* monoclinic HfTiS4 (C2/c, no. 15): rVV10 (remark: without LO-TO splitting) ω_max(Γ) 330 cm⁻¹